When the (130) surface of Sr2MnCu2N (Cmmm) is calculated with DFT-r2SCAN, the E_vac − EF is 3.35 eV.
When La₂OsO₅ (No. 87) is calculated with DFT-r2SCAN, the per-atom electron population of the occupied La(5d) states is 1.1, the occupied La 5d band centre relative to the VBM is -3.66 eV, the per-atom electron population of the occupied La(4f) states is 0.2, the occupied La 4f band centre relative to the VBM is -2.57 eV, the per-atom electron population of the occupied Os(5d) states is 5.6 and the occupied Os 5d band centre relative to the VBM is -5.08 eV.
When KAgS (No. 63) is calculated with r²SCAN+rVV10, the bulk modulus K is 21 GPa.
We ran DFT-r2SCAN on Ba₃SrNi₄O₈ (No. 44) (uniaxial [001] strain of -0.5%) and found that its V/N is 15.2 A^3/atom.
When Ta₂W₄Mo (No. 166) is calculated with DFT-r2SCAN, the bulk modulus K is 279 GPa.
We ran DFT-r2SCAN on NdCrOS₂ (No. 12) (T/K = 600) and found that its median heat-carrier MFP is 21 nm, its median phonon group velocity (heat-carrying modes) is 2.8 km/s and its τ_median of heat-conducting phonons is 7.1 ps.
When Ga₂Al₄As₅P (No. 156) is calculated with r²SCAN+D3(BJ) (remark: doubtful: it includes the strain energy of another functional's geometry), the ΔEf is -0.56 eV per atom.
When a strontium dopant on a silver site (Sr_Ag) in Ag₂HgSnTe₂S₂ (No. 5) (defect formation energy minimized over growth conditions) is calculated with r²SCAN+rVV10 with HSE06 band edges, the E_form at the VBM (q = +1) is 0.77 eV and the E_form at the VBM (q = 0) is 1.42 eV.
We ran PBEsol+SOC on a two-dimensional structure of CrPO₅ and found that its maximum spin magnetic moment on a single atom is 0.987 μB and its max. abs. orbital moment on a single atom is 0.027 μB.
We ran DFT-PBEsol on Nb₂CuSi₂ (No. 71) and found that its softest optical mode frequency at q = 0 (negative if unstable) is 133.9 cm^-1.
We ran DFT-HSE06 on Sn on Bi's site in Ba2Bi2O7 (Imma) (site 4d at 0.25 0.25 0.75) and found that its (1+/1-) level relative to the valence band maximum is 0.78 eV and its (1+/1-) level's depth below the conduction band minimum is 0.65 eV.
We ran PBEsol+DMFT on Sr₂CrF₆ (No. 64) and found that its largest long-lived d-shell local moment in the paramagnetic state is 3.919 μB and its largest unscreened (instantaneous) d-shell local moment is 3.949 μB.
When Sr2Pt4AlGe3 (P-4m2) is calculated with DFT-r2SCAN, the stiffness coefficient c11 is 157 GPa, the stiffness coefficient c12 is 65.1 GPa, the stiffness coefficient c13 is 98.0 GPa, the stiffness coefficient c33 is 159 GPa, the stiffness coefficient c44 is 47.5 GPa and the stiffness coefficient c66 is 7.7 GPa.
We ran DFT-HSE06 on LiCaI₃ (No. 11) and found that its computed bandgap energy is 4.76 eV.
We ran B3LYP on pyrite-type RuS2 (Pa-3) and found that its lattice parameter a is 5.708 Å. When it is measured, a = 5.614 Å (laurite).
We ran mBEEF on HfRu₆Sn (No. 123) and found that its density of electronic states g(E) within roughly 0.2 eV on either side of the Fermi level is 1.274 states/eV per atom.
We ran r²SCAN+rVV10 with HSE06 band edges on Hg on Se's site in cinnabar-type HgSe (P3221) and found that its (2+/1+) level relative to the valence band maximum is 0.91 eV, its (2+/1+) level's depth below the conduction band minimum is 0.52 eV, its (1+/0) level relative to the valence band maximum is 0.93 eV and its donor ionization energy (1+/0) is 0.50 eV.
We ran DFT-HSE06 on zinc-blende BeS (under biaxial strain of -1.5% in the (111) plane) and found that its computed bandgap energy is 3.95 eV. In experiments on unstrained BeS (F-43m), the band gap is 5.5 eV.
When Ti₂GeSi₂ (No. 71) (keeping the Ti₂PtSi₂ lattice) is calculated with DFT-r2SCAN, the mean nearest-neighbour (NN) spacing is 2.443 Å and the average distance from the Ge site to its 4 nearest neighbors is 2.401 Å.
When CsCl-type TmCd (Pm-3m) is calculated with OFR2, the bulk modulus K is 69 GPa.
We ran r²SCAN+U and HSE06 on Sr₂YWO₆ (No. 12) and found that its highest polar longitudinal optical phonon frequency is 749 cm^-1.
When a (151)-oriented surface of Cs₄AsF₃ (No. 63) is calculated with r²SCAN+rVV10, the surface energy per unit area is 0.22 J/m².
We ran DFT-r2SCAN on Pt₂CuGe₄ (No. 166) and found that its bandwidth of hyperbolic dispersion is 0.00 eV and its absorptive part ε2 of the interband dielectric function averaged from 800 to 2500 nm is 47.
When La4SbAs2Te (P2/m) is calculated with r²SCAN+rVV10, the stiffness coefficient c44 is 54.5 GPa, the stiffness coefficient c55 is 54.8 GPa, the stiffness coefficient c66 is 39.4 GPa, the stiffness coefficient c15 is -21.4 GPa, the stiffness coefficient c25 is 20.9 GPa and the stiffness coefficient c35 is -0.5 GPa.
When Al₂CO (No. 122) is calculated with DFT-PBEsol, the softest optical mode frequency at q = 0 (negative if unstable) is 264.6 cm^-1, the one-third of the trace of the high-frequency dielectric tensor is 5.713, the directionally averaged long-wavelength refractive index is 2.390 and the ne − no is -0.041. In the lab, Al2CO (hexagonal, P63mc) shows a refractive index of 2.11 (at 589 nm, in the basal plane).
When MgPdSn (No. 166) is calculated with DFT-r2SCAN, the ΔEf is -0.54 eV per atom.
We ran DD-RSH-CAM with spin-orbit coupling on Mg5Ga6O14 (C2/m) and found that its computed bandgap energy is 6.40 eV.
When Cu₅Ag (No. 47) is calculated with DFT-r2SCAN, the volume-normalized absorption cross section of a small nanosphere in water (400–700 nm) is 29 μm²/μm³ and the volume-normalized absorption cross section of a small nanosphere in water (700–1350 nm) is 1.0 μm²/μm³.
When NaMn₂VF₈ (No. 65) is calculated with r²SCAN+U shifted to the HSE06 gap, the refractive index for 589 nm light polarised parallel to the a-axis is 1.56, the refractive index along the b axis at 589 nm is 1.47 and the n (E ∥ c, λ = 589 nm) is 1.53.
We ran DFT-HSE06 on KScCl₄ (No. 60) and found that its computed bandgap energy is 5.54 eV.
When K₄Na₂TeO₆ (No. 14) (T/K = 300) is calculated with DFT-r2SCAN, the 50% thermal conductivity accumulation frequency is 52 cm^-1 and the 90% thermal conductivity accumulation frequency is 424 cm^-1.
When a tantalum dopant on a niobium site (Ta_Nb) (site 1 of 2) in HfNb₃C₄ (No. 65) (1/12 substitution) is calculated with DFT (LDA) (remark: doubtful: it includes the strain energy of another functional's geometry), the substitution energy E_sub is -0.20 eV.